Na₄B₂O₃Te₂ [P321] was studied in PBE, where its mass density equals 3.23 g/cc, its energy above the convex hull of competing phases equals 118 meV per atom and its cohesive energy per atom equals 4.31 eV per atom.
Within r2SCAN+rVV10, K₄PtSe₅ [Pmm2] (nonmagnetic calculation) is found to have a mass density of 4.52 g/cc and a cohesive energy per atom of 3.31 eV per atom.
Within r2SCAN, MoRh₂B₂ [Cc] is found to have a mass density of 9.86 g/cc, an energy above the convex hull of competing phases of 92 meV per atom, a cohesive energy per atom of 6.12 eV per atom and a density of states at the Fermi level of 0.48 per eV per atom.
Within r2SCAN+rVV10, NaCdAs [P6₃/mmc] is found to have a mass density of 4.97 g/cc, an energy above the convex hull of competing phases of 76 meV per atom and a cohesive energy per atom of 2.26 eV per atom.
Within r2SCAN, Fe₄AlB₄ [Immm] is found to have a mass density of 6.28 g/cc, an energy above the convex hull of competing phases of 5 meV per atom, a cohesive energy per atom of 5.51 eV per atom and a density of states at the Fermi level of 0.38 per eV per atom.
NbSCl₃ [P2/c] was studied in r2SCAN+rVV10, where its mass density equals 3.17 g/cc, its energy above the convex hull of competing phases equals 17 meV per atom and its cohesive energy per atom equals 4.19 eV per atom.
Ba₃Mn₂Fe₂O₈ [P1] was studied in r2SCAN, where its mass density equals 5.08 g/cc and its cohesive energy per atom equals 5.24 eV per atom.
Within r2SCAN, BaAlSiN3 [Cc] is found to have a mass density of 5.09 g/cc, an energy above the convex hull of competing phases of 67 meV per atom and a cohesive energy per atom of 5.50 eV per atom.
V₂Ni₄Pt₃Sn [C2/m] was studied in PBE, where its mass density equals 12.58 g/cc, its energy above the convex hull of competing phases equals 63 meV per atom, its cohesive energy per atom equals 5.28 eV per atom and its density of states at the Fermi level equals 0.67 per eV per atom.
BaB4O7 [Ama2] was studied in r2SCAN, where its mass density equals 3.11 g/cc and its cohesive energy per atom equals 6.61 eV per atom. Experiment gives BaB4O7 (monoclinic, P21/c) a density of 3.57 g/cm³ (single crystal).
Within r2SCAN+rVV10, PbSb2O6-type CaSb2O6 [P-31m] is found to have a mass density of 5.30 g/cc, an energy above the convex hull of competing phases of -65 meV per atom and a cohesive energy per atom of 4.90 eV per atom.
Within r2SCAN+U, Fe₃Al₂Si₃O₁₂ [Cc] is found to have a mass density of 4.31 g/cc and an energy above the convex hull of competing phases of -3 meV per atom. When Fe3Al2Si3O12 (almandine garnet, Ia-3d) is measured, the density is 4.32 g/cm³ (from specific gravity).